Computed values

r²SCAN+rVV10 run on tetragonal Al2SbAs(110) [I-42d] finished: surface electron affinity (semilocal DFT) = 3.78 eV, surface ionisation potential from a semi-local functional = 5.29 eV
r²SCAN+rVV10 run on rhombohedral Ba3MoO6(21-34) [R-3] finished: surface electron affinity (semilocal DFT) = 1.61 eV, surface ionisation potential from a semi-local functional = 4.38 eV
r²SCAN+rVV10 run on orthorhombic NaPb3Cl7(110) [Cmcm] (remark: from the mean of two faces 0.4 eV apart; about 0.8 eV less on a face of like energy; the crystal distorts in a learned potential) finished: surface electron affinity (semilocal DFT) = 3.40 eV, surface ionisation potential from a semi-local functional = 7.12 eV
r²SCAN+rVV10 run on tetragonal MgAl2GeN4(110) [I-42m] (remark: from the mean of two faces 0.8 eV apart) finished: surface electron affinity (semilocal DFT) = 2.23 eV, surface ionisation potential from a semi-local functional = 6.18 eV
r2SCAN meta-GGA run on monoclinic NaC5H2O5N3·2H2O(001) [P2_1/m] (remark: about 0.4 eV less on a face of like energy) finished: surface electron affinity (semilocal DFT) = 4.50 eV, surface ionisation potential from a semi-local functional = 6.87 eV